Calculated properties

C11H11N3O (P-1) by DFT-r2SCAN → electronic band gap at the r2SCAN level without SOC 3.75 eV